Computed values

Crystal	Symmetry	Theory	Remark	Result
Ho2Be2GeO7	P-421m	r²SCAN+rVV10	-	volume of the conventional unit cell 255.6 Å³; number of formula units Z 2; volume per atom 10.65 Å³
Hf2Ti3N5	I4/mmm, #139	PBEsol	-	volume of the conventional unit cell 204.7 Å³; number of atoms in the cell 20
PbV2O6 (lead metavanadate)	P-31m, #162	PBEsol	-	volume of the conventional unit cell (9 atoms) 112.3 Å³
LaAu6	C2/c, #15	r²SCAN	-	volume of the conventional unit cell (Z = 4) 562.9 Å³; volume per atom 20.10 Å³
MoF5 (molybdenum pentafluoride)	C2/m, #12	BEEF-vdW	-	volume of the conventional unit cell (Z = 8) 764.2 Å³
Rh3Pt	Imm2, #44	PBEsol	-	volume of the conventional unit cell (Z = 2) 112.5 Å³; volume per atom 14.06 Å³
K5CoO2Se	P4/mmm, #123	r²SCAN+rVV10	-	volume of the conventional unit cell (Z = 1) 240.1 Å³
Tl3BiPa2O9	P-3m1, #164	r²SCAN	-	volume of the conventional unit cell 242.1 Å³; number of atoms in the cell 15; volume per atom 16.14 Å³
GeP (germanium phosphide)	P-3m1, #164	PBEsol+D3(BJ)	-	volume of the conventional unit cell (4 atoms) 74.00 Å³; volume per atom 18.50 Å³
orthorhombic perovskite lanthanum gallate	-	r²SCAN-L	doubtful: the cell isn't fully relaxed	volume of the conventional unit cell (Z = 4) 238.4 Å³
Nb3Pt5	P4/mmm	PET-OMat-S (machine-learned potential)	-	volume of the conventional unit cell (Z = 1) 130.4 Å³; volume per atom 16.30 Å³
Sc2Ir12B7	P-6, #174	r²SCAN	-	volume of the conventional unit cell 260.0 Å³; number of formula units Z 1